First-principles data

Compound & Space group & Method & Reflectivity (450 nm) [%] & Reflectivity (550 nm) [%] & Reflectivity (633 nm) [%] & Reflectivity (650 nm) [%] \\
\hline
PdVSe5 & Cmcm & r2SCAN+rVV10 & 46 & 47 & 50 & 51 \\
Ga$_{5}$Ta$_{6}$ & P6$_{3}$/mmc & r2SCAN & 47 & 51 & 53 & 53 \\
TlYb & Pm-3m & r2SCAN & 64 & 60 & 62 & 62 \\
Ir$_{3}$La$_{2}$Ge & R-3m & r2SCAN & 52 & 53 & 55 & 56 \\
TcTa & Pm-3m & r2SCAN & 57 & 64 & 59 & 59 \\
Ag$_{3}$Ca$_{5}$ & P6$_{3}$/mcm & r2SCAN & 70 & 78 & 81 & 80 \\
SnAuTi$_{4}$C$_{2}$ & P-6m2 & r2SCAN & 46 & 50 & 50 & 49 \\
RhCrTa$_{2}$ & P4/mmm & r2SCAN & 55 & 57 & 58 & 58 \\
Ir$_{2}$RuTi & P4/mmm & r2SCAN & 68 & 61 & 57 & 57 \\
InZnPtRh & Pmmm & r2SCAN & 47 & 53 & 57 & 57 \\
Au$_{2}$NaCs$_{2}$ & C2/c & r2SCAN & 24 & 22 & 28 & 29 \\
ScMg5Ag4 & P4/mmm & r2SCAN & 73 & 68 & 68 & 68 \\
IrNiCoV & Pmmm & r2SCAN & 69 & 69 & 68 & 68 \\
Zn$_{17}$Yb$_{2}$ & R-3m & r2SCAN & 69 & 63 & 61 & 62 \\
NbSi & Pnma & r2SCAN & 45 & 49 & 56 & 56 \\
Ti$_{6}$N$_{5}$ & C2/m & r2SCAN & 62 & 68 & 71 & 71 \\